Simulation summary

When AgBr (Fm-3m) is measured, the electronic permittivity is 4.6 (from n squared).
Task: estimate the r2SCAN result for rock-salt AgBr (space group Fm-3m).
Answer: electronic part of the relative permittivity (ε_el) 5.22, lowest optical phonon frequency 82 1/cm, highest zone-centre vibrational frequency including the LO shift 127 1/cm and in-phase vibration frequency of Ag and its periodic replicas 65 1/cm

Q: What does r2SCAN give for PtK2F6 (space group No. 164)?
A: The electronic part of the relative permittivity (ε_el) is 2.36, the min ω_opt(Γ) is 53 1/cm and the highest zone-centre vibrational frequency including the LO shift is 614 1/cm.